{"formula": "H4PtSr2", "sg": "I4/mmm", "case": "under biaxial strain of +1% in the (001) plane", "xc": "DFT (r2SCAN)", "energy relative to the unstrained cell [meV/atom]": 0.869, "mean in-plane stress, positive in tension [GPa]": 0.938}
{"formula": "MgNaSb", "sg": "P4/nmm", "case": "uniaxial [110] strain of +2%", "xc": "DFT (LDA)", "mean electron mass [m_e]": 0.39}
{"formula": "monoclinic HfZrO4(001) [ferroelectric hafnia (100)] on top of orthorhombic RuAl2(101)", "xc": "r2SCAN+rVV10", "work of separation [J/m²]": 1.63, "shortest distance across [Å]": 1.82, "interface dipole [eV]": -0.44}
{"formula": "Hf2S4Zn", "sg": "P-4m2", "xc": "DFT (r2SCAN)", "width of the hyperbolic range of photon energy [eV]": 0.00, "chroma C*": 23, "lightness L*": 40, "redness a*": 11, "yellowness b*": -20, "least plasma energy over polarisations [eV]": 1.69}